First-principles data

[DFT (r2SCAN)] MgNaO₆WY (No. 4): 1D u_rms(Na) at 0 K = 0.065 Å, 1D u_rms(Y) at 0 K = 0.035 Å, 1D u_rms(Mg) at 0 K = 0.048 Å, 1D u_rms(W) at 0 K = 0.026 Å, 1D u_rms(O) at 0 K = 0.055 Å